Compound	Space group	Theory	Result
HfSn3S8	P-4m2, tetragonal	PBE	conventional cell volume (12 atoms) 280.9 Å³
CsMgAs	P4/nmm, tetragonal	r²SCAN+rVV10	volume of the unit cell 181.3 Å³; number of atoms in the cell 6
WSiC2	P-4m2, tetragonal	LDA	cell volume 45.79 Å³; number of formula units Z 1
ZrCuZn2	F-43m, cubic	r2SCAN	unit cell volume 243.2 Å³; number of atoms in the cell 16